Simulation summary

At the PBEsol level, Ga5N4Sb [R3m, rhombohedral] shows a conventional cell volume (hexagonal axes) of 424.9 Å³, a number of atoms in the cell of 30 and a volume per atom of 14.16 Å³. According to AM05, MnV2O4 [Fd-3m, cubic] has a unit-cell volume (56 atoms) of 583.0 Å³ and a volume per atom of 10.41 Å³. According to r2SCAN, Ba2AuCu [Amm2, orthorhombic] has a unit cell volume (Z = 2) of 265.7 Å³ and a volume per atom of 33.22 Å³. According to r2SCAN+rVV10, MnCrSBr2 [Cm, monoclinic] has a unit cell volume of 223.5 Å³, a number of atoms in the cell of 10 and a volume per atom of 22.35 Å³. At the PBEsol level, orthorhombic inverse perovskite Ca3SiO [Pnma, orthorhombic] shows a volume of the unit cell (Z = 4) of 407.2 Å³ and a volume per atom of 20.36 Å³. According to LDA, Cu2Sb-type MnAlGe [P4/nmm, tetragonal] has a unit cell volume (Z = 2) of 83.52 Å³. According to HSE06, ZnIn3PTe2Se2 [P1, triclinic] has a cell volume (Z = 1) of 269.3 Å³. According to r2SCAN+D3(BJ), C8H24Cl2CuN4O8 [P-1, triclinic] has a volume of the unit cell of 399.2 Å³, a number of formula units Z of 1 and a volume per atom of 8.493 Å³. According to PBEsol, As3N5 [Imm2, orthorhombic] has a cell volume V (Z = 2) of 181.8 Å³ and a volume per atom of 11.36 Å³. According to r2SCAN, CaCd [Fd-3m, cubic] has a cell volume (Z = 8) of 406.3 Å³. According to rev-vdW-DF2, SiGe3P4Br4 [C2] has a volume of the conventional unit cell of 674.4 Å³, a number of formula units Z of 2 and a volume per atom of 28.10 Å³. At the PBEsol level, Mn3P [P6_322, hexagonal] (remark: not the ground state) shows a unit cell volume of 101.6 Å³, a number of atoms in the cell of 8 and a volume per atom of 12.70 Å³.